cubic Ag1 In1 Sn1 (space group F$\bar{4}$3m) | r2SCAN-L | volume of the unit cell (12 atoms): 304.1 Å³
BaPbSn2O6 (space group I4mm) | GGA-PBEsol | volume of the conventional unit cell: 277.5 Å³ | number of formula units Z: 2 | volume per atom: 13.88 Å³
SnReS2Se2 (space group P3m1) | PBE+D3(BJ) | cell volume V: 249.0 Å³ | number of formula units Z: 2
trigonal B4 Ni6 Sr1 (space group P$\bar{3}$m1) | GGA-PBE | unit cell volume (11 atoms): 134.4 Å³ | volume per atom: 12.22 Å³
tetragonal Cr1 In1 O6 Ta1 (space group P4$_{2}$nm) | r2SCAN+U | unit-cell volume: 203.2 Å³ | number of formula units Z: 2
YAl3N4 (space group Pm) | GGA-PBEsol | unit cell volume: 97.55 Å³ | number of formula units Z: 1 | volume per atom: 12.19 Å³
orthorhombic Ga3 Pt4 Rh1 (space group Pbam) | GGA-PBE | unit cell volume: 240.5 Å³ | number of atoms in the cell: 16
rhombohedral Au1 Ga1 S1 Te1 (space group R3m) | GGA-PBE | cell volume (hexagonal axes): 321.8 Å³ | number of formula units Z: 3 | volume per atom: 26.82 Å³
Mg2CdBeS4 (space group Pmn21) | r2SCAN+rVV10 | unit-cell volume: 330.6 Å³ | number of formula units Z: 2
tetragonal Bi1 Pd6 Y1 (space group P4/mmm) | PET-OMAD-S (machine-learned potential) | conventional cell volume: 133.7 Å³ | number of formula units Z: 1
Sc5As4Te (space group Immm) | BEEF-vdW | volume of the conventional unit cell: 435.9 Å³ | number of formula units Z: 2
orthorhombic Ge1 Si1 Ta1 Ti1 (space group Pmm2) | r²SCAN | unit cell volume: 63.05 Å³ | number of formula units Z: 1